Formula & Space group & Theory & Result \\
\hline
AgHg$_2$InSe$_4$ & Ama2, orthorhombic & r²SCAN & unit-cell volume (32 atoms) 923.8 Å³ \\
SrIn & Cmcm, orthorhombic & PET-OMAD-S (machine-learned potential) & unit-cell volume 273.6 Å³; number of formula units Z 4 \\
PdF4 & Fdd2 & optB88-vdW & unit-cell volume 507.2 Å³; number of formula units Z 8 \\
GaNbSi$_{22}$O$_{48}$ & C2, monoclinic & r²SCAN+rVV10 & unit-cell volume 1810 Å³; number of formula units Z 2 \\
Hf$_2$NbBi & P4/mmm, tetragonal & SCAN+rVV10 & unit-cell volume (4 atoms) 83.38 Å³ \\
ZrHf$_3$O$_8$ & C222, orthorhombic & PBE & unit-cell volume 339.2 Å³; number of formula units Z 2; volume per atom 14.14 Å³ \\
LiAg$_2$Al & Fm$\bar{3}$m, cubic & PBEsol & unit-cell volume 242.7 Å³; number of formula units Z 4 \\
Ca$_3$H$_3$Cl & P4/nmm, tetragonal & r²SCAN & unit-cell volume (Z = 2) 268.0 Å³ \\
LaNi2Ga & R-3m & SevenNet-l3i5 (machine-learned potential) & unit-cell volume (hexagonal axes, 12 atoms) 220.3 Å³; volume per atom 18.36 Å³ \\
Zr2Ta3C5 & I4/mmm & r²SCAN & unit-cell volume 237.1 Å³; number of atoms in the cell 20 \\
Na$_2$TlNbO$_4$ & I$\bar{4}$2m, tetragonal & PBEsol & unit-cell volume (16 atoms) 261.4 Å³; volume per atom 16.34 Å³ \\
WMoGe$_2$Si$_2$ & Cm, monoclinic & r²SCAN & unit-cell volume 341.2 Å³; number of formula units Z 4 \\
Cu & R-3m & CHGNet 0.3.0 (machine-learned potential) & unit-cell volume (hexagonal axes) 106.4 Å³; number of atoms in the cell 9 \\
PbMgO$_3$ & R3c, rhombohedral & r²SCAN & unit-cell volume (hexagonal axes, 30 atoms) 361.8 Å³ \\
Na$_3$Ca$_2$Cl$_7$ & Cmc2$_1$, orthorhombic & r²SCAN & unit-cell volume 1225 Å³; number of formula units Z 4 \\
Ce4Si2O7S3 & I41/amd & r²SCAN & unit-cell volume (Z = 8) 2080 Å³ \\